Simulation summary

| compound | space group | case | method | result | experiment |
|---|---|---|---|---|---|
| MnO<sub>6</sub>Sr<sub>2</sub>W | P2<sub>1</sub>/c, monoclinic | - | r2SCAN+U | b-axis electron effective mass 1.7 m0; m<sub>e</sub>* at 4° from c 2.9 m0; electron effective mass at 4° from the normal to the bc plane 6.8 m0 | - |
| CoSiTa<sub>4</sub> | P4/mcc, tetragonal | - | r2SCAN | unscreened free-electron (Drude) plasma energy 2.39 eV; smallest principal Drude plasma energy ħω_p 2.18 eV; ħω of the lowest plasmon 21.15 eV; solar absorptance α<sub>s</sub> (opaque) 44 %; light transmittance τ<sub>v</sub> of a 10 nm layer 17 %; spectral width of the indefinite-permittivity range 0.00 eV | - |
| CdSe | I432, cubic | start: HSE06 | G0W0 from HSE06 | minimum direct G0W0 band gap (HSE06 starting point) 2.18 eV; excess of the smallest direct quasiparticle bandgap over the fundamental one in one-shot GW from HSE06 0.00 eV | CdSe (P63mc): band gap = 1.74 eV (300 K) |
| ordered ZnSe<sub>0.8</sub>S<sub>0.2</sub> | P3m1, trigonal | at 300 K | r2SCAN | lattice thermal conductivity along the a axis 14 W/mK; b-axis lattice thermal conductivity 14 W/mK; c-axis lattice thermal conductivity 11 W/mK | - |
| Cr<sub>4</sub>InMgSe<sub>8</sub> (100) surface | F-43m, cubic | outermost layer a half layer of In, subsurface 2 Se | r2SCAN | workfunction 5.04 eV | - |
| CaLaPTe | R3m, rhombohedral | - | HSE12 | electron effective mass m* 0.36 m0 | - |
| C<sub>10</sub>H<sub>18</sub>F<sub>6</sub>N<sub>4</sub>Si | P2<sub>1</sub>/c, monoclinic | - | r2SCAN+SOC | valence-band spin-splitting energy 0.00 meV; valence-band spin-splitting coefficient α 0.00 eV Å; energy separation of the spin-split conduction bands 0.00 meV; coefficient α of the linear-in-k spin splitting in the conduction band 0.00 eV Å | - |
| EuAu2Cl8 | I422 | - | r2SCAN+rVV10 | centroid of the occupied Cl 3p PDOS (E<sub>F</sub> = 0) -3.31 eV | - |